First-principles data

Formula	Symmetry	Case	Method	Remark	Result
ZnAl4	#87	spin-orbit: if heavy	r²SCAN with the coupling to phonons	-	Sommerfeld coefficient γ (r2SCAN, SOC-corrected where applicable) 5.62 mJ/(mol K²)
ZrSi2-type HfSi2	-	-	DFT (r2SCAN)	-	vibrational contribution to the free energy at 50 K 46 meV per atom; vibrational contribution to the free energy at 100 K 44 meV per atom; vibrational contribution to the free energy at 200 K 32 meV per atom; vibrational contribution to the free energy at 298 K 10 meV per atom; vibrational contribution to the free energy at 600 K -95 meV per atom; vibrational contribution to the free energy at 1000 K -294 meV per atom
Nb3Pd2Cu	#123	-	DFT (r2SCAN)	-	unscreened intraband plasma energy 5.93 eV; lowest bare plasma energy over all polarisations 4.94 eV; ħω of the lowest plasmon 12.85 eV; localized surface plasmon resonance quality factor −ε1/ε2 at 633 nm 0.69; solar absorptance of an opaque sample 32 %; visible light transmittance of a 10 nm film 25 %
SrNi4Ga2	I4/mcm	(101) surface, 13.1 Å film	DFT (r2SCAN)	-	surface formation energy 1.30 J/m^2
Zn7Ni8SnO16	#166	-	hybrid DFT (HSE06)	-	enthalpy of formation -1.33 eV atom⁻¹
rhombohedral Bi2Te3 (0001)/orthorhombic CaTiO3 (010)	-	-	r²SCAN+rVV10 with HSE06 band edges	-	Ev(film) - Ev(substrate) 0.239 eV; Ec(film) - Ec(substrate) -3.43 eV
ZnMn2(PO4)2	#15	-	r²SCAN+U	-	energy separation to the next valence band of the same spin 0.00 eV
La4N2Se3	C2/c	N vacancy, in the growth that favours it most	r²SCAN+rVV10 with HSE06 band edges	further charges may be stable	formation energy at the VBM for charge state +3 -4.06 eV; formation energy at the VBM for charge state +2 -2.99 eV; formation energy at the VBM for charge state +1 -0.90 eV